Ba2Sr2Sn15 (R-3m) by r2SCAN → DOS at E_F 0.56 per eV per atom
KHg2AlS4 (I222), at 1 GPa by r2SCAN → lattice parameter a 6.449 Å, cell length b 7.482 Å, cell parameter along the c axis 8.313 Å, theoretical density 4.931 g/cc, average distance from each atom to its closest neighbor 2.423 Å, minimum distance from Al to its nearest neighbors 2.262 Å
hexagonal Cu₂Si (P6̄2m) by r2SCAN → DOS at E_F 0.22 per eV per atom
P6̄m2 NbN (101̄1) deposited on P6₃/mmc Hf (0001) by r2SCAN+rVV10 → interface separation energy 3.98 J/m², minimum distance across the interface d_min 2.28 Å, ΔΦ (NbN relative to Hf) -1.04 eV